{"formula": "SrCaO2", "sg": "I41/amd", "xc": "WC", "average electron effective mass [mₑ]": 0.55}
{"formula": "Mg2Hg2RuO6", "sg": "C2/m", "xc": "r²SCAN", "average electron effective mass [mₑ]": 1.80}
{"formula": "TaFeRuAl", "sg": "F-43m", "xc": "r²SCAN", "average electron effective mass [mₑ]": 0.35}
{"formula": "Ca2CuCoN2", "sg": "Pmmm", "xc": "r²SCAN", "average electron effective mass [mₑ]": 0.36}
{"formula": "Pr5C2Cl9", "sg": "P-1", "xc": "r²SCAN", "average electron effective mass [mₑ]": 1.30}
{"formula": "Li2PbSnCl8", "sg": "P-1", "xc": "r2SCAN+rVV10", "average electron effective mass [mₑ]": 3.70}
{"formula": "C15H19NO2S", "sg": "P-1", "xc": "r2SCAN+rVV10", "average electron effective mass [mₑ]": 17.00}
{"formula": "K3LiMo2O8", "sg": "P-3m1", "xc": "r²SCAN", "average electron effective mass [mₑ]": 7.40}
{"formula": "carbon dioxide-III", "sg": "Cmce", "case": "at a pressure of 2 GPa", "xc": "r2SCAN+D3(BJ)", "average electron effective mass [mₑ]": 1.32}
{"formula": "Ca2AlBiO6", "sg": "R3", "xc": "PBEsol", "average electron effective mass [mₑ]": 0.55}
{"formula": "Ca3BeN2O", "sg": "P4/mmm", "xc": "r²SCAN", "average electron effective mass [mₑ]": 0.37}
{"formula": "C14H14CuN4O6", "sg": "P-1", "xc": "r2SCAN+rVV10", "average electron effective mass [mₑ]": 10.00}